First-principles data

With r²SCAN, we obtain for intermetallic TaNb₄ (No. 166) a conventional cell volume (hexagonal axes) of 270.4 Å³ and a number of atoms in the cell of 15.

Calculations on intermetallic Ti₄Mo (No. 87) with r²SCAN+rVV10 yield a conventional cell volume (Z = 2) of 166.6 Å³.

Calculations on intermetallic Y₅Ga₃ (No. 193) with r²SCAN yield a conventional cell volume (Z = 2) of 424.6 Å³ and a volume per atom of 26.54 Å³.

Calculations on Hf₃SSe₃Te₂ (No. 8) with r²SCAN+D3(BJ) yield a conventional cell volume of 480.2 Å³ and a number of atoms in the cell of 18.

With SevenNet-0 (machine-learned potential), we obtain for intermetallic Fe₄PtNi₃ (No. 12) a conventional cell volume (Z = 2) of 188.7 Å³.

With PBEsol, we obtain for MnCo2As2 (P-3m1) a conventional cell volume of 67.16 Å³, a number of formula units Z of 1 and a volume per atom of 13.43 Å³.

With r²SCAN, we obtain for WH (tungsten hydride) (No. 194) a conventional cell volume (Z = 2) of 35.12 Å³.

With r²SCAN, we obtain for intermetallic TiFeCo₂ (No. 225) a conventional cell volume (16 atoms) of 197.4 Å³.

With AM05, we obtain for FeS (iron sulfide) (No. 194) a conventional cell volume of 46.63 Å³ and a number of atoms in the cell of 4.

With r²SCAN+D3(BJ), we obtain for C₅H₆N₂O₅ (No. 2) a conventional cell volume of 322.7 Å³ and a number of formula units Z of 2.

With r²SCAN, we obtain for intermetallic ScHf₂Al₃ (No. 74) a conventional cell volume of 451.0 Å³ and a number of formula units Z of 4.

With PET-OMAD-S (machine-learned potential), we obtain for Sn₃P₄ (tin phosphide) (No. 176) a conventional cell volume (14 atoms) of 399.8 Å³.

Calculations on Zr5Ge3 (P63/mcm) with r²SCAN yield a conventional cell volume (Z = 2) of 317.8 Å³ and a volume per atom of 19.86 Å³.

Calculations on Fe3Ir6GeSi2 (P-3m1) with PBEsol yield a conventional cell volume of 157.7 Å³, a number of formula units Z of 1 and a volume per atom of 13.14 Å³.

Calculations on 3R-WS2 (R3m) with r²SCAN+rVV10 yield a conventional cell volume (hexagonal axes) of 162.5 Å³, a number of atoms in the cell of 9 and a volume per atom of 18.06 Å³.

Calculations on Cu₂HfO₃ (copper hafnium oxide) (No. 8) with HSE06 yield a conventional cell volume (24 atoms) of 327.1 Å³.

Calculations on BaHfO₂S (No. 123) with r²SCAN yield a conventional cell volume (Z = 1) of 89.74 Å³.

With SevenNet-0 (machine-learned potential), we obtain for HfSi2O6 (C222) a conventional cell volume (18 atoms) of 311.8 Å³.

Calculations on SSnTe (No. 166) with rVV10 yield a conventional cell volume (hexagonal axes, Z = 6) of 499.3 Å³.

Calculations on AgSbSiO5 (Pnna) with r²SCAN yield a conventional cell volume (64 atoms) of 861.4 Å³.

With r²SCAN+rVV10, we obtain for C4H6CuN6S2 (P21/c) a conventional cell volume (Z = 4) of 820.0 Å³.

Calculations on Zr2RhIrAs2 (Pm) with r²SCAN yield a conventional cell volume of 453.6 Å³ and a number of formula units Z of 4.

Calculations on AgZn₂InS₄ (silver zinc indium sulfide) (No. 121) with SevenNet-0 (machine-learned potential) yield a conventional cell volume of 361.9 Å³ and a number of atoms in the cell of 16.

With LDA, we obtain for CuBaAs (copper barium arsenide) (No. 187) a conventional cell volume of 70.55 Å³ and a number of atoms in the cell of 3.